When Br6 Ge1 Hf1 (C2/m, monoclinic) is calculated with r²SCAN+rVV10, the energy above hull is 52 meV/atom, the cohesive energy is 3.62 eV/atom, the density is 4.99 g/cm³ and the formation energy with spin-orbit coupling is -1.161 eV/atom.
When Ag1 O2 Rb1 (Cmcm, orthorhombic) is calculated with MACE-MPA-0 (machine-learned potential), the energy of formation is -0.80 eV/atom.
We ran r²SCAN on Ni1 Rh1 Sc1 Sn1 (F-43m, cubic) and found that its states at the Fermi level is 0.49 per eV per atom.
We ran r²SCAN+rVV10 on Cl8 Hg2 Tc1 (C2/m, monoclinic) and found that its mean spins with what they induce (Tc) is 3 μB.
When Ce1 Rh1 Se3 (Pnma, orthorhombic) is calculated with r²SCAN, the nearest neighbours (Rh–Se) is 2.47 Å and the nearest neighbours (Ce–Se) is 3.06 Å.
When Br1 Dy1 Po1 (Pmmn, orthorhombic) is calculated with r²SCAN+rVV10, the electron mass within layers is 0.60 m_e, the electron density of states mass is 1.4 m_e, the effective density of conduction states at 300 K is 4e+19 per cm³, the distance to the next conduction band is 0.00 eV, the hole mass is 0.40 m_e and the hole mass within layers is 0.27 m_e.
We ran r²SCAN+rVV10 on Bi1 Rb1 Rh2 Sb1 (I4mm, tetragonal) and found that its states at the Fermi level per eV per atom of its element (Rh 4d) is 0.34, its states at the Fermi level per eV per atom of its element (Bi 6s) is 0.013, its states at the Fermi level per eV per atom of its element (Bi 6p) is 0.41, its states at the Fermi level per eV per atom of its element (Sb 5s) is 0.014 and its states at the Fermi level per eV per atom of its element (Sb 5p) is 0.36.
When NiPd5 (P-62m) is calculated with r²SCAN, the site moments (Ni) is 1.26 μB.
We ran r²SCAN+rVV10 on rhombohedral MgB9N(0001) with a hexagonal MoSe2(0001) overlayer and found that its work of separation is 0.49 J/m², its shortest distance across is 2.64 Å and its interface dipole is 0.12 eV.
When Ga1 In1 O5 Zn2 (Cm, monoclinic) is calculated with r²SCAN, the elastic constant (C46) is -0.3 GPa.
When Ag2 Mg1 S3 Se1 Si1 (Cm, monoclinic) is calculated with r²SCAN, the shear modulus is 17 GPa and the Young's modulus is 47 GPa.
When Co1 H6 K2 O6 (R-3, rhombohedral) is calculated with r²SCAN+U, the mean field temperature is 1.3 K, the Curie Weiss temperature is -2.5 K, the magnon bandwidth is 0.97 meV, the fastest magnon speed is 0.60 km/s and the slowest magnon speed is 0.06 km/s.